Computed values

When triclinic YRuBO$_5$ (space group P$\bar{1}$) is calculated with r2SCAN, the E(lowest non-altermagnetic order) − E(lowest altermagnetic order) is -2.6 meV per magnetic atom.